Simulation summary

| Formula | Space group | Case | Theory | Remark | Result | experiment |
|---|---|---|---|---|---|---|
| rhombohedral Li₅HF₄ | R-3m, #166 | - | HSE06+BSE | - | E_b (lowest direct exciton) 1.824 eV; optical gap (lowest bright exciton) 5.269 eV; refractive index n at 589 nm with electron-hole interaction 1.607 | - |
| orthorhombic YSeI | Pmmn, #59 | (001) in-plane biaxial strain of -1% | HSE06+BSE | - | E_b (lowest direct exciton) 0.416 eV; refractive index n at 589 nm with electron-hole interaction 2.568 | - |
| rhombohedral Mg₂AlNbO₆ (magnesium aluminum niobium oxide) | R3, #146 | - | HSE06+BSE | - | E_b (lowest direct exciton) 1.313 eV; optical gap (lowest bright exciton) 4.317 eV; refractive index n at 589 nm with electron-hole interaction 2.109 | - |
| trigonal LaNaSeSO₈ | P3m1, #156 | - | G0W0+BSE | doubtful | E_b (lowest direct exciton) 2.084 eV; optical gap (lowest bright exciton) 6.444 eV; refractive index n at 589 nm with electron-hole interaction 1.621 | - |
| tetragonal GaNbO₄ (gallium niobium oxide) | I-4, #82 | - | HSE06+BSE | - | E_b (lowest direct exciton) 2.524 eV; optical gap (lowest bright exciton) 4.295 eV; refractive index n at 589 nm with electron-hole interaction 1.678 | - |
| hexagonal H₄NF | - | under an applied pressure of 12 GPa | HSE06+BSE | - | E_b (lowest direct exciton) 1.429 eV; refractive index n at 589 nm with electron-hole interaction 1.475 | H4NF (solid, P63mc) at ambient pressure: refractive index = 1.315 (at 589 nm, hexagonal) |
| tetragonal ordered Hf₀.₅Zr₀.₅SiO₄ | I-4, #82 | +2.4% biaxial strain in (001), no Poisson relaxation | HSE06+BSE | - | E_b (lowest direct exciton) 0.929 eV; optical gap (lowest bright exciton) 5.068 eV; refractive index n at 589 nm with electron-hole interaction 2.107 | - |
| ZrTiHf2O8 | Immm | - | G0W0+BSE | - | E_b (lowest direct exciton) 0.684 eV; refractive index n at 589 nm with electron-hole interaction 2.215 | - |
| triclinic ordered BeBr₁.₅I₀.₅ | P1, #1 | - | HSE06+BSE | - | E_b (lowest direct exciton) 1.474 eV; refractive index n at 589 nm with electron-hole interaction 1.945 | - |
| monoclinic PbF₄ (lead fluoride) | C2/c, #15 | - | G0W0+BSE | - | E_b (lowest direct exciton) 0.899 eV | - |
| orthorhombic Na₂AgF₃ (sodium silver fluoride) | Immm, #71 | - | HSE06+BSE | - | E_b (lowest direct exciton) 1.900 eV | - |
| hexagonal Xe | P6₃/mmc, #194 | (0001) in-plane biaxial strain of -3.6% | HSE06+BSE | - | E_b (lowest direct exciton) 1.377 eV; optical gap (lowest bright exciton) 5.969 eV; refractive index n at 589 nm with electron-hole interaction 1.604 | unstrained Xe (solid, Fm-3m): exciton binding energy = 1 eV (Frenkel exciton, gap minus lowest exciton energy), refractive index = 1.485 (at 589 nm, 80 K) |
| Na4Li4HfZrO8 | P-1 | - | HSE06+BSE | - | E_b (lowest direct exciton) 0.753 eV; refractive index n at 589 nm with electron-hole interaction 1.914 | - |
| trigonal Hf₂SnS₄Se₂ | P3m1, #156 | - | HSE06+BSE | - | E_b (lowest direct exciton) 0.250 eV | - |
| C8H12N4 | P-1 | +2.4% uniaxial strain along [001] | HSE06+BSE | - | E_b (lowest direct exciton) 3.691 eV | - |
| monoclinic Cu₂Nb₂O₇ (copper niobium oxide) | C2/m, #12 | - | HSE06+BSE | - | E_b (lowest direct exciton) 2.918 eV | - |
| monoclinic LuO₂ (lutetium oxide) | C2/m, #12 | - | HSE06+BSE | doubtful | E_b (lowest direct exciton) 1.583 eV; optical gap (lowest bright exciton) 4.375 eV; refractive index n at 589 nm with electron-hole interaction 2.023 | - |